Pt3Be/a-Al2O3 stack by DFT-r2SCAN (remark: a learned potential made the glass) -> work function of the separated electrode 5.078 eV, work of separation W_sep without relaxation 1.617 J/m2
CaPd/a-Al2O3 stack by DFT-r2SCAN (remark: a learned potential made the glass) -> work function of the separated electrode 2.636 eV, work of separation W_sep without relaxation 1.884 J/m2
crystalline Hf3TaN4/a-HfSiO4 stack, with 4.5 interfacial O atoms per nm² by DFT-r2SCAN (remark: a learned potential made the glass) -> work function of the separated electrode 4.956 eV
CoRh on amorphous HfO2 by DFT-r2SCAN (remark: a learned potential made the glass) -> work function of the separated electrode 4.704 eV, work of separation W_sep without relaxation 2.061 J/m2
crystalline MoTaN2 on amorphous Al2O3 with 7 O/nm² between them by DFT-r2SCAN (remark: a learned potential made the glass) -> work function of the separated electrode 6.148 eV